Calculated properties

TaC (P6$_3$/mmc)
functional: r2SCAN, harmonic
ω$_{upper}$/ω$_{lower}$ of the lowest phonon gap (r2SCAN, 1 for no gap): 2.51
zero-point energy (ZPE) calculated with r2SCAN: 72.3 meV per atom
r2SCAN vibrational entropy at 298 K: 40.2 J/(mol K)
expt.: TaC (Fm-3m): standard entropy = 42.258 J/(mol K) (298 K)

HfTaP$_2$ (P6$_3$/mmc)
functional: r2SCAN, harmonic
ω$_{upper}$/ω$_{lower}$ of the lowest phonon gap (r2SCAN, 1 for no gap): 2.53
zero-point energy (ZPE) calculated with r2SCAN: 39.2 meV per atom
r2SCAN vibrational entropy at 298 K: 128.8 J/(mol K)

HfNiSi (Pnma)
functional: r2SCAN, harmonic
ω$_{upper}$/ω$_{lower}$ of the lowest phonon gap (r2SCAN, 1 for no gap): 1.49
zero-point energy (ZPE) calculated with r2SCAN: 42.0 meV per atom
r2SCAN vibrational entropy at 298 K: 82.2 J/(mol K)